DFT results

formula & space group & functional & remark & result \\
\hline
CsMnF₄ & P4/n, No. 85 & r2SCAN+U & - & cell volume V (Z = 4) 402.7 Å³ \\
3R-NbS₂ & - & GFN1-xTB (tight binding) & doubtful: it relaxed to a cell whose proportions differ from the given one's by over 8% & cell volume V (hexagonal axes) 143.5 Å³; number of atoms in the cell 9 \\